DFT results

When Ga₂AuBaSi in Imm2 is calculated with r2SCAN, the unscreened plasma energy of free electrons is 4.55 eV, the least unscreened plasma energy over polarisations is 3.53 eV, the lowest plasmon is 12.32 eV, the sunlight absorbed by an opaque piece is 42 %, the daylight through a 10 nm film is 20 % and the width of hyperbolic range is 0.00 eV.
We ran WC on LiSr2AgP2 in P-6m2 and found that its theoretical smallest direct gap is 0.610 eV.
We ran r2SCAN on pyrochlore Hf₂Tb₂O₇ and found that its formation energy is -3.85 eV/atom.
We ran the study of a defect (r2SCAN, against HSE06's band edges) on the Cuᵢ defect in triclinic NbBiO₄ and found that its defect's formation energy in mid-gap, under the growth that favours it is 1.24 eV and its interstitial's formation energy in mid-gap, from its element is 1.24 eV.
When a random alloy of Te0.973O0.027 in P3121 is calculated with r2SCAN+rVV10, the mean nearest neighbour distances (Te–Te) is 2.85 Å and the mean nearest neighbour distances (Te–O) is 2.04 Å.
We ran r2SCAN on Al₅Cr in P6₃22 and found that its volume is 14.9 Å³/atom.
We ran HSE06 + spin-orbit coupling on In0.5625Al0.4375As0.875P0.125/InP on InP(110) and found that its electron barrier from the first layer into the second is -0.194 eV, its hole barrier from the first layer into the second is 0.184 eV, its theoretical first layer's gap is 1.394 eV and its theoretical second layer's gap is 1.384 eV.
We ran r2SCAN on BiCmO₃ in C2/m and found that its electron mass (along b) is 0.43 m_e, its electron mass (at 11° from [10−1]) is 0.46 m_e and its electron mass (at 30° from [101]) is 0.72 m_e.
When Pt₃Pd₂Ti in Cmmm is calculated with r2SCAN, the states at Fermi level with spin-orbit coupling is 0.67 per eV per atom.
When NbLaSr₂O₆ in Fm-3m is calculated with r2SCAN, the density is 5.242 g/cm³, the mean distance to the nearest neighbour is 2.227 Å, the lattice constant a is 8.606 Å and the mean distance from the La site to its 6 nearest neighbours is 2.324 Å.
We ran r2SCAN+U on TiCrF₆ in P-1 and found that its isochoric specific heat at 298 K is 0.757 J/(g K).
When the Er_{Cd} defect in CdCu₂GeTe₂Se₂ in C2 (Δμ at the growth limit of lowest defect ΔH_f) is calculated with r2SCAN+rVV10 with HSE06 band edges, the formation energy with Fermi level at valence band top (charge +1) is 1.42 eV, the formation energy with Fermi level at valence band top (charge 0) is 2.19 eV and the formation energy with Fermi level at valence band top (charge -1) is 3.06 eV.
When Mn2PtGe in P4/mmm (-1.2% uniaxial strain along [100]) is calculated with HSE12 (remark: without LO-TO splitting), the highest zone-center phonon is 242 cm-1.
We ran r2SCAN on delta-TaON (at a temperature of 600 K) and found that its cubic forces at classical thermal displacements percent of harmonic is 18, its four phonon percent of heat carrying phonons scattering is 18 and its tunnelling percent of conductivity is 8.
We ran r2SCAN on LaPdPt3B in P6/mmm and found that its reflectance (450 nm) is 56 %, its reflectance (550 nm) is 57 %, its reflectance (633 nm) is 56 % and its reflectance (650 nm) is 56 %.
When the (001) surface plane of YLaS₃ in P2₁/m (terminated by La over S, from the bulk band edges) is calculated with r2SCAN, the surface electron affinity is 3.70 eV.
When SnBa₄SbO in Cmcm is calculated with r2SCAN+rVV10, the shear modulus is 16.4 GPa, the Young's modulus is 42.3 GPa, the Poisson ratio is 0.29, the density is 5.26 g/cm³, the hydrostatic bulk modulus is 33.1 GPa and the universal anisotropy index is 0.46.
We ran r2SCAN on BiZn₃Ba₃ in P6₃/m and found that its states at Fermi level with spin-orbit coupling is 0.45 per eV per atom.
When CaFeVP₄O₁₄ in P1 is calculated with r2SCAN+U and HSE06 (remark: signs depend on the cell's orientation), the piezoelectric strain coefficient (d11) is -0.3 pC/N, the piezoelectric strain coefficient (d12) is -2.2 pC/N, the piezoelectric strain coefficient (d13) is 3.3 pC/N, the piezoelectric strain coefficient (d14) is 0.9 pC/N, the piezoelectric strain coefficient (d15) is -3.3 pC/N and the piezoelectric strain coefficient (d16) is 5.0 pC/N.
We ran r2SCAN on Cr₂Se₃ in P-31c (at a temperature of 600 K) (remark: metallic, and in good metals electrons carry most of the heat; the lattice part leaves out scattering by electrons, so may be too high) and found that its lattice thermal conductivity within one 100 nm grain (a) is 2.9 W/(m K), its lattice thermal conductivity within one 100 nm grain (b) is 2.9 W/(m K) and its lattice thermal conductivity within one 100 nm grain (c) is 1.6 W/(m K).
When Al₂PtMo in P4/mmm (under biaxial strain of -3% in the (001) plane) is calculated with HSEsol+SOC, the lowest optical phonon at the zone centre (negative if imaginary) is 95.90 cm⁻¹.
When In₂Sr₃Ge₃O₁₂ in Ia-3d is calculated with r2SCAN (remark: without LO-TO splitting), the highest zone-center phonon is 786 cm-1.
We ran r2SCAN on L10 PtV (+2% biaxial strain parallel to (001), zero out-of-plane strain) and found that its density of states within about 0.2 eV of the Fermi level is 0.712 states/eV per atom, its mean Fermi velocity is 4.332 10⁵ m/s, its energy relative to the unstrained cell is 21.56 meV/atom and its mean in-plane stress, positive in tension is 11.51 GPa.
We ran r2SCAN on CuPtPdNi in P4mm and found that its volume is 13.2 Å³/atom.